compound  symmetry  case  functional  result
Hg2CdTe3  Cc  holes  HSE06 + SOC  absolute Seebeck coefficient S(T = 600 K) at doping level N = 1e+18 cm⁻³ -23 uV/K; absolute Seebeck coefficient S(T = 600 K) at doping level N = 1e+19 cm⁻³ 301 uV/K; absolute Seebeck coefficient S(T = 600 K) at doping level N = 1e+20 cm⁻³ 152 uV/K; absolute Seebeck coefficient S(T = 600 K) at doping level N = 1e+21 cm⁻³ 52 uV/K
P42/mnm ZnSb2O6(101) on P42/mnm TiO2(101), fit 2  -  -  r2SCAN+rVV10  W_sep 1.76 J m-2; smallest cross-interface atomic separation 1.81 Å; potential step due to the interface dipole 1.20 eV
GaZn4Ti5  P4/mmm  -  r2SCAN  second-order elastic constant C11 208 GPa; second-order elastic constant C12 51.1 GPa; second-order elastic constant C13 92.3 GPa; second-order elastic constant C33 170 GPa; second-order elastic constant C44 110 GPa; second-order elastic constant C66 46.0 GPa
Al4NiY  Cmcm  -  r2SCAN  intraband plasma frequency 4.38 eV; √⟨v_F²⟩ 6.09 ×10⁵ m/s; product of resistivity and mean free path 16.8 ×10⁻¹⁶ Ω m²; min. plasma freq. 2.91 eV; highest plasma frequency ωp in any direction 5.14 eV; ρλ along the most favorable axis 12.4 ×10⁻¹⁶ Ω m²